{"compound": "Sr2CdZnO2S2", "space_group": "P3m1", "method": "r2SCAN", "volume [Å³ per atom]": 20}
{"compound": "Sm3NiAlS7 (samarium nickel aluminum sulfide)", "space_group": "P6_3", "method": "r2SCAN", "mean spins with what they induce (Ni) [μB]": 1.92}